Simulation summary

[DFT-HSE06] 2H-molybdenum(IV) sulfide (P6₃/mmc, No. 194), tungsten atom occupying a molybdenum lattice site complexed with a molybdenum-site vacancy (remark: W_Mo–v_Mo(-3) may not be converged; v_Mo(-3) may not be converged): pair binding energy (Fermi energy at the conduction band edge, positive means attraction) = 0.09 eV
[DFT-r2SCAN] NaLi₂Cl₃ (I4/mmm, No. 139): me* (∥ ab) = 0.45 m0, electron effective mass me* along the c direction = 0.47 m0
[DFT-r2SCAN] NbNiZn (P6₃/mmc, No. 194): hyperbolic bandwidth = 0.22 eV, mean imaginary dielectric constant ε₂ due to interband transitions at wavelengths of 800 to 2500 nm = 36
[DFT-HSE06] ordered crystalline IGZO (P2/m, No. 10), interstitial germanium (Geᵢ) diffusion, +4 charge state (remark: In r2SCAN a form with the displaced host atom further from the guest, or the host further rearranged, lies up to 0.9 eV below the lowest compact form): migration barrier along [0 1 0] = 1.28 eV
[DFT-PBEsol] Li₃AgCl₄ (R3m, No. 160): θD^el = 181.6 K
[DFT-r2SCAN] KPrPdO₃ (C2/m, No. 12), 300 K: intragranular κ_lat along the a axis (grain size 100 nm) = 3.4 W/(m K), b-axis κph within one 100 nm crystallite = 4.1 W/(m K), κL ∥ c (within one 100 nm grain) = 1.2 W/(m K)
[r2SCAN+rVV10 with HSE06 band edges] Zn₂TeSe (Cm, No. 8), tellurium on the selenium site, under growth conditions most conducive to the defect, on the 2a site at (0.93, 0, 0.29): formation energy (charge 0, Fermi level at VBM) = -0.07 eV
[DFT-HSE06] K₂GeAs₂ (Ibam, No. 72), arsenic on the germanium site: (1+/0) donor level above the valence band = 0.80 eV, (1+/0) donor level below the conduction band = 0.77 eV, (0/1-) acceptor level above the valence band = 1.29 eV, (0/1-) acceptor level below the conduction band = 0.29 eV